SCAN+rVV10 run on Sn2GeSi [R-3m], +2.4% biaxial strain in the (11-20) plane finished: DOS within ~0.2 eV of EF = 0.130 states/eV per atom
DFT (PBEsol) run on Au3AgSn3 [Cm], +0.5% biaxial strain in the (100) plane finished: DOS within ~0.2 eV of EF = 0.363 states/eV per atom, ΔE vs. the undeformed cell = 0.280 meV atom⁻¹, average in-plane stress (tensile positive) = 0.455 GPa